{"formula": "Zn₂SeS", "sg": "No. 115", "case": "point defect F_Se", "xc": "HSE", "transition level above valence band (+1/-1) [eV]": 2.13, "transition level below conduction band (+1/-1) [eV]": 0.63}
{"formula": "monoclinic gallium oxide", "case": "(Be_Ga–Mg_Ga) defect complex", "xc": "PBE0", "remark": "the host may rearrange around Be_Ga–Mg_Ga(+1)", "transition level above valence band (+1/0) [eV]": 0.97}
{"formula": "calcium ferrite-type magnesium aluminate", "sg": "No. 62", "case": "point defect N_O, 4c site (0.3, 0.25, 0.83)", "xc": "r2SCAN with HSE06 band edges", "transition level above valence band (+1/0) [eV]": 1.09, "transition level below conduction band (+1/0) [eV]": 6.05, "transition level above valence band (0/-1) [eV]": 2.14, "transition level below conduction band (0/-1) [eV]": 4.99}
{"formula": "InGa₇O₁₂", "sg": "No. 2", "case": "point defect V_Ga, Wyckoff site 2i, x = 0.16, y = 0.67, z = 0.05", "xc": "HSE", "remark": "further charges may be stable", "transition level above valence band (+3/+2) [eV]": 1.08, "transition level below conduction band (+3/+2) [eV]": 2.86, "transition level above valence band (+2/0) [eV]": 1.48, "transition level below conduction band (+2/0) [eV]": 2.46, "transition level above valence band (0/-3) [eV]": 2.10, "transition level below conduction band (0/-3) [eV]": 1.84}
{"formula": "Y₄Ti₃GeO₁₄", "sg": "No. 166", "case": "point defect N_O, Wyckoff position 18h (0.14, 0.86, 0.69)", "xc": "DD-RSH-CAM", "transition level above valence band (+3/+2) [eV]": 2.49, "transition level below conduction band (+3/+2) [eV]": 3.21}
{"formula": "Mg3HgSe4", "sg": "P-43m", "case": "Li on Hg's site", "xc": "DD-RSH-CAM", "remark": "further charges may be stable", "transition level above valence band (+1/-1) [eV]": 0.79, "transition level below conduction band (+1/-1) [eV]": 2.25}
{"formula": "TiSnO₃", "sg": "No. 11", "case": "point defect Tiᵢ", "xc": "r2SCAN+rVV10 with HSE06 band edges", "remark": "further charges may be stable", "transition level above valence band (+4/+3) [eV]": 1.23, "transition level below conduction band (+4/+3) [eV]": 1.85, "transition level above valence band (+3/+2) [eV]": 1.68, "transition level below conduction band (+3/+2) [eV]": 1.40, "transition level above valence band (+2/+1) [eV]": 2.68}
{"formula": "neodymium iodate (Nd(IO₃)₃)", "sg": "No. 14", "case": "point defect V_O, Wyck. 4e, frac. coords [0.33, 0.59, 0.88]", "xc": "r2SCAN with HSE06 band edges", "remark": "further charges may be stable; 4f levels left out", "transition level above valence band (+2/+1) [eV]": 1.77, "transition level below conduction band (+2/+1) [eV]": 3.14, "transition level above valence band (+1/0) [eV]": 1.81, "transition level below conduction band (+1/0) [eV]": 3.10}
{"formula": "AgMoSbO₆", "sg": "No. 163", "case": "point defect V_O", "xc": "r2SCAN with HSE06 band edges", "remark": "further charges may be stable; The perfect crystal gains by a distortion that a defect or a carrier set off in another calculation, so it is probably unstable at 0 K, and these numbers are for the undistorted form", "transition level above valence band (+2/0) [eV]": 0.70, "transition level below conduction band (+2/0) [eV]": 0.64}
{"formula": "Cs₃ZnH₅", "sg": "No. 140", "case": "point defect Mg_Zn", "xc": "r2SCAN with HSE06 band edges", "transition level above valence band (+2/0) [eV]": 0.76, "transition level below conduction band (+2/0) [eV]": 2.95}
{"formula": "β-barium orthotitanate", "case": "point defect Cl_O, Wyck. 4e, frac. coords [0.14, 0.68, 0.64]", "xc": "HSE", "remark": "further charges may be stable", "transition level above valence band (+1/0) [eV]": 4.29, "transition level below conduction band (+1/0) [eV]": 1.48, "transition level above valence band (0/-1) [eV]": 5.11, "transition level below conduction band (0/-1) [eV]": 0.66}
{"formula": "a-Al₂₅Hf₁₂.₅O₆₂.₅", "case": "point defect Liᵢ, mean across sites", "xc": "HSE", "remark": "this method failed its lab check; a learned potential made the glass; the carrier often lies away from the defect", "transition level above valence band (+1/0) [eV]": 4.98, "transition level below conduction band (+1/0) [eV]": 0.75}